First-principles data

compound; symmetry; functional; remark; result
TaV2C2; R-3m; PBEsol; -; net spin moment 0.0 μB/atom
YSAt; P21/m; PBEsol; without LO-TO splitting; highest phonon wavenumber at q = 0 (without LO–TO splitting) 277 cm^-1